Computed values

* La2Bi2Ti3O12 (Fmm2): r²SCAN conduction-band density-of-states effective mass 1.1 m₀, effective density of states for electrons at T = 300 K 2.8e+19 cm^-3, CB1–CB2 separation 0.26 eV, effective mass of a hole (m*h) 2.4 m₀, mh* (DOS) 4.8 m₀, effective valence band density of states (300 K) 2.7e+20 cm^-3
* C10H8N4O2 (P21/c): r2SCAN+rVV10 conduction-band density-of-states effective mass 22 m₀, effective density of states for electrons at T = 300 K 2.6e+21 cm^-3, CB1–CB2 separation 0.00 eV, effective mass of a hole (m*h) 5.0 m₀, mh* (DOS) 9.2 m₀, effective valence band density of states (300 K) 7e+20 cm^-3
* RaGa2As2O7 (R32): r²SCAN conduction-band density-of-states effective mass 6.6 m₀, effective density of states for electrons at T = 300 K 4.3e+20 cm^-3, CB1–CB2 separation 0.54 eV, effective mass of a hole (m*h) 4.4 m₀, mh* (DOS) 6.1 m₀, effective valence band density of states (300 K) 3.7e+20 cm^-3
* CdVO3 (Pnma): r2SCAN+U conduction-band density-of-states effective mass 4.5 m₀, effective density of states for electrons at T = 300 K 2.4e+20 cm^-3, splitting between the lowest CB and the next like-spin CB 0.00 eV, E_CBM(opposite spin) − E_CBM 0.53 eV, effective mass of a hole (m*h) 2.6 m₀, mh* (DOS) 1.8 m₀
* Li3Rh3GeO8 (R-3m): r²SCAN conduction-band density-of-states effective mass 2.8 m₀, effective density of states for electrons at T = 300 K 1.2e+20 cm^-3, CB1–CB2 separation 0.33 eV, effective mass of a hole (m*h) 3.5 m₀, mh* (DOS) 7.5 m₀, effective valence band density of states (300 K) 5.1e+20 cm^-3
* krausite (KFe(SO4)2·H2O): r2SCAN+U conduction-band density-of-states effective mass 36 m₀, effective density of states for electrons at T = 300 K 5.5e+21 cm^-3, splitting between the lowest CB and the next like-spin CB 0.01 eV, effective mass of a hole (m*h) 23 m₀, mh* (DOS) 13 m₀, effective valence band density of states (300 K) 1.2e+21 cm^-3
* CsRbNaAs (P-3m1): r2SCAN+rVV10 conduction-band density-of-states effective mass 0.18 m₀, effective density of states for electrons at T = 300 K 1.9e+18 cm^-3, CB1–CB2 separation 1.78 eV, effective mass of a hole (m*h) 3.9 m₀, mh* (DOS) 12 m₀, effective valence band density of states (300 K) 1e+21 cm^-3
* Cs2BaNb2O7 (C2/m): r²SCAN conduction-band density-of-states effective mass 1.6 m₀, effective density of states for electrons at T = 300 K 4.9e+19 cm^-3, CB1–CB2 separation 0.07 eV, effective mass of a hole (m*h) 3.4 m₀, mh* (DOS) 6.6 m₀, effective valence band density of states (300 K) 4.3e+20 cm^-3
* Hg6Ge2O7 (C2/m): r²SCAN conduction-band density-of-states effective mass 1.8 m₀, effective density of states for electrons at T = 300 K 6.1e+19 cm^-3, CB1–CB2 separation 0.91 eV, effective mass of a hole (m*h) 1.3 m₀, mh* (DOS) 4.1 m₀, effective valence band density of states (300 K) 2.1e+20 cm^-3
* ReSbO2F8 (P21/c): r2SCAN+rVV10 conduction-band density-of-states effective mass 24 m₀, effective density of states for electrons at T = 300 K 3e+21 cm^-3, CB1–CB2 separation 0.00 eV, effective mass of a hole (m*h) 12 m₀, mh* (DOS) 13 m₀, effective valence band density of states (300 K) 1.2e+21 cm^-3
* NaGaPH (P3m1): r²SCAN conduction-band density-of-states effective mass 1.2 m₀, effective density of states for electrons at T = 300 K 3.4e+19 cm^-3, CB1–CB2 separation 0.92 eV, effective mass of a hole (m*h) 0.54 m₀, mh* (DOS) 2.2 m₀, effective valence band density of states (300 K) 8.1e+19 cm^-3
* aluminium oxyfluoride (P2_1/c): r²SCAN conduction-band density-of-states effective mass 0.47 m₀, effective density of states for electrons at T = 300 K 8e+18 cm^-3, CB1–CB2 separation 3.84 eV, effective mass of a hole (m*h) 5.4 m₀, mh* (DOS) 13 m₀, effective valence band density of states (300 K) 1.2e+21 cm^-3
* Ba3FeO4 (R-3c): r2SCAN+U conduction-band density-of-states effective mass 1.3 m₀, effective density of states for electrons at T = 300 K 3.6e+19 cm^-3, splitting between the lowest CB and the next like-spin CB 0.04 eV, effective mass of a hole (m*h) 4.2 m₀, mh* (DOS) 6.0 m₀, effective valence band density of states (300 K) 3.6e+20 cm^-3
* KLiAgBr3 (P21/m): r2SCAN+rVV10 conduction-band density-of-states effective mass 0.44 m₀, effective density of states for electrons at T = 300 K 7.2e+18 cm^-3, CB1–CB2 separation 1.57 eV, effective mass of a hole (m*h) 3.4 m₀, mh* (DOS) 8.0 m₀, effective valence band density of states (300 K) 5.6e+20 cm^-3
* RbLuSe2 (P6_3/mmc): r2SCAN+rVV10 conduction-band density-of-states effective mass 1.3 m₀, effective density of states for electrons at T = 300 K 3.5e+19 cm^-3, CB1–CB2 separation 0.23 eV, effective mass of a hole (m*h) 0.78 m₀, mh* (DOS) 2.7 m₀, effective valence band density of states (300 K) 1.1e+20 cm^-3
* Sn(AsO4)(OH) (P-1): r²SCAN conduction-band density-of-states effective mass 0.42 m₀, effective density of states for electrons at T = 300 K 6.9e+18 cm^-3, CB1–CB2 separation 2.49 eV, effective mass of a hole (m*h) 2.8 m₀, mh* (DOS) 2.7 m₀, effective valence band density of states (300 K) 1.1e+20 cm^-3
* CsLaSeS (R3m): r2SCAN+rVV10 conduction-band density-of-states effective mass 1.4 m₀, effective density of states for electrons at T = 300 K 4.1e+19 cm^-3, CB1–CB2 separation 1.24 eV, effective mass of a hole (m*h) 1.4 m₀, mh* (DOS) 2.6 m₀, effective valence band density of states (300 K) 1e+20 cm^-3
* Ag2VF6 (P2_1/c): r2SCAN+U conduction-band density-of-states effective mass 9.1 m₀, effective density of states for electrons at T = 300 K 6.9e+20 cm^-3, splitting between the lowest CB and the next like-spin CB 0.00 eV, E_CBM(opposite spin) − E_CBM 0.77 eV, effective mass of a hole (m*h) 18 m₀, mh* (DOS) 13 m₀
* CrAmOS2 (C2/m): r²SCAN conduction-band density-of-states effective mass 5.2 m₀, effective density of states for electrons at T = 300 K 3e+20 cm^-3, splitting between the lowest CB and the next like-spin CB 0.02 eV, E_CBM(opposite spin) − E_CBM 0.73 eV, effective mass of a hole (m*h) 3.2 m₀, mh* (DOS) 3.3 m₀
* K2AgVCl6 (I4/m): r2SCAN+U+rVV10 conduction-band density-of-states effective mass 14 m₀, effective density of states for electrons at T = 300 K 1.2e+21 cm^-3, splitting between the lowest CB and the next like-spin CB 0.82 eV, effective mass of a hole (m*h) 5.8 m₀, mh* (DOS) 6.0 m₀, effective valence band density of states (300 K) 3.7e+20 cm^-3
* Na7Y2(P3O10)(P2O7)2 (P2/c): r²SCAN conduction-band density-of-states effective mass 0.57 m₀, effective density of states for electrons at T = 300 K 1.1e+19 cm^-3, CB1–CB2 separation 0.46 eV, effective mass of a hole (m*h) 17 m₀, mh* (DOS) 9.6 m₀, effective valence band density of states (300 K) 7.5e+20 cm^-3
* CsTl2ZnF5 (I4/mcm): r²SCAN conduction-band density-of-states effective mass 0.51 m₀, effective density of states for electrons at T = 300 K 9.1e+18 cm^-3, CB1–CB2 separation 0.23 eV, effective mass of a hole (m*h) 1.5 m₀, mh* (DOS) 5.0 m₀, effective valence band density of states (300 K) 2.8e+20 cm^-3
* Hg2SiTe4 (I-4): r2SCAN+rVV10 conduction-band density-of-states effective mass 0.13 m₀, effective density of states for electrons at T = 300 K 1.2e+18 cm^-3, CB1–CB2 separation 0.64 eV, effective mass of a hole (m*h) 0.48 m₀, mh* (DOS) 1.2 m₀, effective valence band density of states (300 K) 3.4e+19 cm^-3
* AgB2PO6 (C2/c): r2SCAN+rVV10 conduction-band density-of-states effective mass 0.93 m₀, effective density of states for electrons at T = 300 K 2.2e+19 cm^-3, CB1–CB2 separation 3.49 eV, effective mass of a hole (m*h) 5.4 m₀, mh* (DOS) 5.7 m₀, effective valence band density of states (300 K) 3.4e+20 cm^-3